DFT results

Formula & Symmetry & Functional & Result \\
\hline
orthorhombic AgAu2Zn & Cmmm, No. 65 & DFT (r2SCAN) & states at Fermi level with spin-orbit coupling 0.27 per eV per atom \\
Ba2ScTeO6 & Fm-3m & DFT (r2SCAN) & states at Fermi level with spin-orbit coupling 0.29 per eV per atom \\
hexagonal LaPd3Au2 & P6/mmm, No. 191 & DFT (r2SCAN) & states at Fermi level with spin-orbit coupling 0.35 per eV per atom \\
MoPt6Cu & P4/mmm & DFT (r2SCAN) & states at Fermi level with spin-orbit coupling 0.74 per eV per atom \\
monoclinic Pd5Te2 & C2/m, No. 12 & DFT (r2SCAN) & states at Fermi level with spin-orbit coupling 0.53 per eV per atom \\
monoclinic CuMnAm2O6 & P2_1/c, No. 14 & r²SCAN+U & states at Fermi level with spin-orbit coupling 0.55 per eV per atom \\
TiTa3Al2C2 & P3m1 & DFT (r2SCAN) & states at Fermi level with spin-orbit coupling 0.32 per eV per atom; cohesive energy with spin-orbit coupling 6.87 eV/atom \\
tetragonal MgHf2Pd3 & P4/mmm, No. 123 & DFT (r2SCAN) & states at Fermi level with spin-orbit coupling 0.63 per eV per atom \\
tetragonal PdPt9Sb2 & P4/mmm, No. 123 & DFT (r2SCAN) & states at Fermi level with spin-orbit coupling 0.72 per eV per atom \\
tetragonal Au7ZnIn2Sb2 & I4/mmm, No. 139 & DFT (r2SCAN) & states at Fermi level with spin-orbit coupling 0.37 per eV per atom \\
MnPdCuAu & I-4m2 & DFT (r2SCAN) & states at Fermi level with spin-orbit coupling 0.24 per eV per atom \\
tetragonal La2PdPt3Al4 & P-4m2, No. 115 & DFT (r2SCAN) & states at Fermi level with spin-orbit coupling 0.64 per eV per atom \\
triclinic Ti2Ta2Nb5 & P-1, No. 2 & DFT (r2SCAN) & states at Fermi level with spin-orbit coupling 1.43 per eV per atom; cohesive energy with spin-orbit coupling 6.21 eV/atom \\
Pd21Sn2P6 & Fm-3m & DFT (r2SCAN) & states at Fermi level with spin-orbit coupling 0.21 per eV per atom \\
tetragonal YTiIr2Ga & I-4m2, No. 119 & DFT (r2SCAN) & states at Fermi level with spin-orbit coupling 0.59 per eV per atom \\
tetragonal Ba2Au4In2Al & I4/mmm, No. 139 & DFT (r2SCAN) & states at Fermi level with spin-orbit coupling 0.42 per eV per atom \\
tetragonal TiPd5Sb & P4/mmm, No. 123 & DFT (r2SCAN) & states at Fermi level with spin-orbit coupling 0.36 per eV per atom \\
monoclinic Y6P3TeSe2 & C2/m, No. 12 & DFT (r2SCAN) & states at Fermi level with spin-orbit coupling 0.35 per eV per atom \\
monoclinic RhAuBi3 & P2_1/c, No. 14 & r²SCAN+rVV10 & states at Fermi level with spin-orbit coupling 0.50 per eV per atom \\
Sc3Te2 & Pnma & DFT (r2SCAN) & states at Fermi level with spin-orbit coupling 0.42 per eV per atom \\
ScCu2Sn2 & I4/mmm & DFT (r2SCAN) & states at Fermi level with spin-orbit coupling 0.27 per eV per atom \\
orthorhombic Hf2ZrNiRh2Al3 & Amm2, No. 38 & DFT (r2SCAN) & states at Fermi level with spin-orbit coupling 0.49 per eV per atom; cohesive energy with spin-orbit coupling 5.67 eV/atom \\
hexagonal Ti6PtAl2 & P-62m, No. 189 & DFT (r2SCAN) & states at Fermi level with spin-orbit coupling 0.87 per eV per atom; cohesive energy with spin-orbit coupling 4.93 eV/atom \\
monoclinic La6SbAs2Se3 & C2/m, No. 12 & r²SCAN+rVV10 & states at Fermi level with spin-orbit coupling 0.40 per eV per atom \\